Simulation summary

Li2CdZrSe4 (space group P2/m) was studied in r2SCAN, where its ΔHf equals -1.29 eV per atom.
Within r2SCAN, Pb3SrTa2S9 (space group #164) is found to have a ΔHf of -0.93 eV per atom.
Within HSE06, ScRh2Cu (space group #123) is found to have a ΔHf of -0.65 eV per atom.
Within r2SCAN, EuHfF7 (space group P21) is found to have a ΔHf of -4.02 eV per atom.
Within r2SCAN, Ni7Ir3 (space group #12) is found to have a ΔHf of 0.04 eV per atom.
Within r²SCAN-L, Cd2Sn2P3Sb (space group C2) is found to have a ΔHf of -0.12 eV per atom.
Ba7MnFe6F34 (space group #12) was studied in r²SCAN+U, where its ΔHf equals -3.39 eV per atom.
Ca2CrSbO6 (space group #11) was studied in r²SCAN+U, where its ΔHf equals -2.61 eV per atom.
Within r2SCAN, Mn2NiZn (space group Fm-3m) is found to have a ΔHf of -0.19 eV per atom.
K2NH5 (space group #8) was studied in r2SCAN, where its ΔHf equals -0.29 eV per atom.
Ga3PAs2 (space group #6) was studied in r²SCAN+D4, where its ΔHf equals -0.47 eV per atom.
LaYAu2Ge2 (space group Imm2) was studied in PET-OMAD-S (machine-learned potential), where its ΔHf equals -0.89 eV per atom.
ordered Ag7Sn0.5Ge0.5 (space group #38) was studied in r2SCAN, where its ΔHf equals 0.05 eV per atom.
Within LDA, Au5Cd (space group #189) is found to have a ΔHf of -0.09 eV per atom.
YNi4Ge2 (space group P42/mnm) was studied in r2SCAN, where its ΔHf equals -0.51 eV per atom.
Within r2SCAN, Ti3VC4 (space group #65) is found to have a ΔHf of -0.87 eV per atom.
Within r2SCAN, TaPt2Pd (space group #59) is found to have a ΔHf of -0.73 eV per atom.
Y3RuSb4 (space group #129) was studied in r²SCAN+rVV10, where its ΔHf equals -0.93 eV per atom.
Within PET-OMat-S (machine-learned potential), CuBiS2 (space group #166) is found to have a ΔHf of -0.16 eV per atom. When CuBiS2 (Pnma) is measured, the formation enthalpy is -138.2 kJ/mol (298 K, EMF).
Within r2SCAN, Cu8RhB8C31N32 (space group #1) is found to have a ΔHf of 0.25 eV per atom.
Within PBEsol, CsLiZnF6 (space group #163) is found to have a ΔHf of -2.00 eV per atom.
Within r²SCAN+rVV10, Fr3InS3 (space group #12) is found to have a ΔHf of -1.26 eV per atom.
CuAl4MnSe8 (space group #160) was studied in PET-OMat-S (machine-learned potential), where its ΔHf equals -0.69 eV per atom.
Within r²SCAN+rVV10, Ag2TaF8 (space group #12) is found to have a ΔHf of -2.49 eV per atom.
Within RPA@r²SCAN, Li2AlRhO4 (space group #10) is found to have a ΔHf of -2.22 eV per atom.
Within PBEsol, Sr2ScBiSn2O9 (space group Cmmm) is found to have a ΔHf of -2.28 eV per atom.
SrPt2InSb (space group #11) was studied in r2SCAN, where its ΔHf equals -0.87 eV per atom.
Within r2SCAN, LaNi3Zn2 (space group #191) is found to have a ΔHf of -0.33 eV per atom.
Li2BaZrS4 (space group I-42m) was studied in r2SCAN, where its ΔHf equals -1.84 eV per atom.
Within r²SCAN+rVV10, AgVP2Se6 (space group #1) is found to have a ΔHf of -0.38 eV per atom.
Hf5TaC6 (space group #12) was studied in r2SCAN, where its ΔHf equals -1.05 eV per atom.
Sc5Hf3O8 (space group #166) was studied in HSE06, where its ΔHf equals -2.60 eV per atom.